According to GW (G0W0 from LDA), B3 AlP has a calculated band gap of 2.38 eV. Measurements on it find a band gap of 2.5 eV (0 K).